formula; space group; case; theory; remark; result
SnCs2As2; #72; -; r2SCAN+rVV10, harmonic; -; "lowest zone-center optical phonon frequency from r2SCAN (imaginary modes shown as negative) 38 cm-1; highest zone-centre mode frequency from r²SCAN, neglecting LO–TO splitting 232 cm-1; lowest cell-doubling phonon frequency (r2SCAN, negative if imaginary) -5 cm-1; maximum phonon energy ħω_max (r²SCAN) 234 cm-1"
AlZnCu6Sr2; #12; -; r2SCAN meta-GGA; -; "ħω_p (intraband, unscreened) 4.10 eV; lowest principal unscreened plasma frequency 3.39 eV; lowest plasmon excitation energy 10.86 eV; plasmonic FOM (−Re ε/Im ε) at 633 nm 0.99; solar absorptance of an opaque sample 29 %; daylight transmission at 10 nm thickness 37 %"
Zn5BeSe6; #156; -; r2SCAN meta-GGA; -; average volume per atom 21.8 A^3/atom
AlZn4La2Ge3; #115; -; r2SCAN meta-GGA; -; "absolute value of the nuclear quadrupole coupling constant of aluminum 11.0 MHz; position of the highest-frequency peak in the aluminum NQR spectrum 3.31 MHz"
B19 IrMo; -; -; DFT-LDA; -; "electronic density of states near the Fermi level (within about 0.2 eV) 0.652 states/eV per atom; average band velocity magnitude at EF 5.627 10⁵ m/s"
kappa-Mo4Hf9Ge; -; -; r2SCAN meta-GGA; -; DOS at EF with SOC 0.57 per eV per atom
BaBi2O4; C2/m; -1.2% biaxial strain in the (100) plane; rVV10; without LO-TO splitting; highest optical phonon frequency at Γ 610 cm-1
InCa; #139; -; r2SCAN+rVV10; -; average volume per atom 27.8 A^3/atom
Ca5SrSe6; #12; hole transport; r2SCAN with spin–orbit coupling; -; "maximum power factor per unit relaxation time (PF/τ) at 300 K 5.8 ×10¹⁰ W/(m K² s); maximum power factor per unit relaxation time (PF/τ) at 600 K 16 ×10¹⁰ W/(m K² s); maximum power factor per unit relaxation time (PF/τ) at 900 K 29 ×10¹⁰ W/(m K² s)"
AgLi2IBr2; #36; -; r2SCAN+rVV10 shifted to the HSE06 gap; -; "refractive index along the a axis at 589 nm 1.87; refractive index at 589 nm for light polarized along b 1.89; n (E ∥ c, λ = 589 nm) 1.90"
Y5NbN6; C2/m; -; r2SCAN meta-GGA; -; "average QTAIM atomic volume of Y 12.9 Å³; average QTAIM atomic volume of Nb 11.8 Å³; average QTAIM atomic volume of N 14.7 Å³"
gamma-TiAl; P4/mmm; -2% uniaxial strain along [001]; optB88-vdW; -; lowest zone-center optical phonon frequency (negative if imaginary) 258.1 cm-1
Sc4NiIr2; R-3m; -; r2SCAN meta-GGA; -; calculated band gap including spin-orbit coupling 0.00 eV
Cd3HgCl8; #166; point defect S_Cl, 18h position, fractional coordinates 0.16, 0.84, 0.58, at the chemical potentials of the compound's decomposition products; r2SCAN+rVV10 with HSE06 band edges; -; defect formation energy with EF halfway between the VBM and CBM 1.51 eV
Bi2TlNaCs2; #72; -; r2SCAN+rVV10; -; "electron DOS effective mass 1.1 m_0; CB effective density of states at 300 K 2.8e+19 cm^-3; energy separation between the two lowest conduction bands 0.11 eV; effective mass (holes) 0.55 m_0; mh* (DOS) 0.76 m_0; VB effective density of states at 300 K 1.7e+19 cm^-3"
RbAsIF3; P-1; -; r2SCAN meta-GGA; -; "nearest-neighbour bond length d(As–F) 1.76 angstrom; nearest-neighbour bond length d(Rb–F) 2.83 angstrom; nearest-neighbour bond length d(As–I) 3.27 angstrom"